DFT results

compound & symmetry & method & vibrational entropy S_vib at T = 50 K [J/(mol K)] & vibrational entropy S_vib at T = 100 K [J/(mol K)] & vibrational entropy S_vib at T = 200 K [J/(mol K)] & vibrational entropy S_vib at T = 298 K [J/(mol K)] & vibrational entropy S_vib at T = 600 K [J/(mol K)] & vibrational entropy S_vib at T = 1000 K [J/(mol K)] \\
\hline
GaAlCl4 & Pnna & r²SCAN+rVV10 & 46.8 & 104.4 & 182.4 & 235.2 & 334.2 & 409.8 \\